formula  symmetry  method  cell volume V (hexagonal axes, Z = 3) [Å³]
CuCNO  R3m  PBE+D3  151.1